First-principles data

formula & symmetry & system & functional & result \\
\hline
CGa₂La₂Mn₂ & C2/m & - & PET-OMat-S (machine-learned potential) & frequency of the lowest Γ-point optical mode (negative values denote imaginary frequencies) 74.01 cm⁻¹ \\
zincblende mercury telluride & - & +2% uniaxial strain along [111] & Stillinger-Weber (force field) & frequency of the lowest Γ-point optical mode (negative values denote imaginary frequencies) 168.9 cm⁻¹ \\
magnesium silver boride (MgAg₃B) & P6₃/mmc & - & PET-OMAD-S (machine-learned potential) & frequency of the lowest Γ-point optical mode (negative values denote imaginary frequencies) -305.6 cm⁻¹ \\
intermetallic BaGa₂ & I4₁/amd & - & DFT (PBEsol) & frequency of the lowest Γ-point optical mode (negative values denote imaginary frequencies) 56.51 cm⁻¹ \\
ordered SnS₁.₅Te₀.₅ & Pm & - & rVV10 & frequency of the lowest Γ-point optical mode (negative values denote imaginary frequencies) 57.65 cm⁻¹ \\
Ag₂CuSbTe₄ & I4̄2m & - & r2SCAN meta-GGA & frequency of the lowest Γ-point optical mode (negative values denote imaginary frequencies) 36.93 cm⁻¹; Tr(κL)/3 at room temperature 1.568 W/(m K); in-plane (⊥ c) lattice thermal conductivity at room temperature 1.653 W/(m K); c-axis lattice thermal conductivity at room temperature 1.397 W/(m K); average κL at room temperature (isotopically pure) 1.575 W/(m K) \\
ordered Ge₀.₂₅Si₀.₇₅ & I4̄2d & +3% uniaxial strain along [100], other dimensions held & Tersoff (force field) & frequency of the lowest Γ-point optical mode (negative values denote imaginary frequencies) 182.2 cm⁻¹ \\
chalcopyrite zinc tin nitride & - & - & DFT-LDA & frequency of the lowest Γ-point optical mode (negative values denote imaginary frequencies) 137.5 cm⁻¹ \\
C₄H₄N₈ & P2₁/c & - & PET-MAD-S 1.6+D3(BJ) (machine-learned potential) & frequency of the lowest Γ-point optical mode (negative values denote imaginary frequencies) 47.01 cm⁻¹ \\
MgS₂SeZn₂ & I4̄m2 & - & DFT-LDA & frequency of the lowest Γ-point optical mode (negative values denote imaginary frequencies) 62.14 cm⁻¹ \\
intermetallic La₂PdAl₆ & P3̄m1 & - & PET-OMAD-S (machine-learned potential) & frequency of the lowest Γ-point optical mode (negative values denote imaginary frequencies) 82.50 cm⁻¹ \\
silver copper silicide (AgCuSi) & P6̄m2 & - & HSE06 hybrid DFT & frequency of the lowest Γ-point optical mode (negative values denote imaginary frequencies) 61.25 cm⁻¹ \\